Calculated properties

compound & space group & theory & result \\
\hline
tetragonal lutetium tantalate & I4$_{1}$/amd & r2SCAN meta-GGA & cell volume V 339.8 Å³; number of formula units Z 4 \\
ZrTa2Te6 & C2/m & r2SCAN+rVV10 & cell volume V (18 atoms) 510.3 Å³; volume per atom 28.35 Å³ \\
rhombohedral Zr$_{8}$SiC$_{3}$ & R$\bar{3}$m & DFT (PBEsol) & cell volume V (hexagonal axes, 36 atoms) 659.0 Å³ \\
rhombohedral Y$_{4}$Te$_{3}$ & R$\bar{3}$m & DFT-LDA & cell volume V (hexagonal axes) 599.2 Å³; number of formula units Z 3 \\